First-principles data

When p-type carriers in kesterite ZnCu2GeS4 is calculated with r²SCAN with spin–orbit coupling (remark: The undoped crystal's own electrons and holes change the coefficient by 10 μV/K or more up to 10¹⁸ per cm³ at 900 K, and the second set's often at heavier doping and lower temperature too. Those values hang on the gap, and on giving electrons and holes the same relaxation time. r2SCAN usually makes a gap too narrow. HSE06 gives these bands a gap of 1.91 eV), the S at carrier concentration 1e+18 cm⁻³ and T = 900 K is 630 μV K⁻¹, the S at carrier concentration 1e+19 cm⁻³ and T = 900 K is 561 μV K⁻¹, the S at carrier concentration 1e+20 cm⁻³ and T = 900 K is 366 μV K⁻¹ and the S at carrier concentration 1e+21 cm⁻³ and T = 900 K is 183 μV K⁻¹.
When p-type carriers in orthorhombic SrGeOSe2 (P2_12_12_1) is calculated with HSE06 with spin–orbit coupling, the S at carrier concentration 1e+18 cm⁻³ and T = 900 K is 712 μV K⁻¹, the S at carrier concentration 1e+19 cm⁻³ and T = 900 K is 514 μV K⁻¹, the S at carrier concentration 1e+20 cm⁻³ and T = 900 K is 320 μV K⁻¹ and the S at carrier concentration 1e+21 cm⁻³ and T = 900 K is 153 μV K⁻¹.
We ran r²SCAN with spin–orbit coupling on p-type carriers in monoclinic GeAs (remark: The undoped crystal's own electrons and holes change the coefficient by 10 μV/K or more up to 10¹⁹ per cm³ at 900 K, and the second set's often at heavier doping and lower temperature too. Those values hang on the gap, and on giving electrons and holes the same relaxation time. r2SCAN usually makes a gap too narrow. HSE06 gives these bands a gap of 0.93 eV) and found that its S at carrier concentration 1e+18 cm⁻³ and T = 900 K is 109 μV K⁻¹, its S at carrier concentration 1e+19 cm⁻³ and T = 900 K is 376 μV K⁻¹, its S at carrier concentration 1e+20 cm⁻³ and T = 900 K is 205 μV K⁻¹ and its S at carrier concentration 1e+21 cm⁻³ and T = 900 K is 60 μV K⁻¹.
When p-type carriers in orthorhombic PtSiS (Pca2_1) is calculated with r²SCAN with spin–orbit coupling, the S at carrier concentration 1e+18 cm⁻³ and T = 900 K is 739 μV K⁻¹, the S at carrier concentration 1e+19 cm⁻³ and T = 900 K is 542 μV K⁻¹, the S at carrier concentration 1e+20 cm⁻³ and T = 900 K is 346 μV K⁻¹ and the S at carrier concentration 1e+21 cm⁻³ and T = 900 K is 164 μV K⁻¹.
We ran HSE06 with spin–orbit coupling on electrons in Sr3Ga3N5 (P-1) and found that its S at carrier concentration 1e+18 cm⁻³ and T = 900 K is -456 μV K⁻¹, its S at carrier concentration 1e+19 cm⁻³ and T = 900 K is -262 μV K⁻¹ and its S at carrier concentration 1e+20 cm⁻³ and T = 900 K is -101 μV K⁻¹.
When electrons in Ba2OSe (P4/nmm) is calculated with r²SCAN with spin–orbit coupling, the S at carrier concentration 1e+18 cm⁻³ and T = 900 K is -554 μV K⁻¹, the S at carrier concentration 1e+19 cm⁻³ and T = 900 K is -357 μV K⁻¹ and the S at carrier concentration 1e+20 cm⁻³ and T = 900 K is -172 μV K⁻¹.
When holes in B2AsP (I-42d) is calculated with r²SCAN with spin–orbit coupling, the S at carrier concentration 1e+18 cm⁻³ and T = 900 K is 643 μV K⁻¹, the S at carrier concentration 1e+19 cm⁻³ and T = 900 K is 446 μV K⁻¹, the S at carrier concentration 1e+20 cm⁻³ and T = 900 K is 255 μV K⁻¹ and the S at carrier concentration 1e+21 cm⁻³ and T = 900 K is 97 μV K⁻¹.
We ran HSE06 with spin–orbit coupling on conduction-band electrons in cubic YNaK2F6 (Fm-3m) and found that its S at carrier concentration 1e+18 cm⁻³ and T = 900 K is -561 μV K⁻¹, its S at carrier concentration 1e+19 cm⁻³ and T = 900 K is -364 μV K⁻¹ and its S at carrier concentration 1e+20 cm⁻³ and T = 900 K is -178 μV K⁻¹.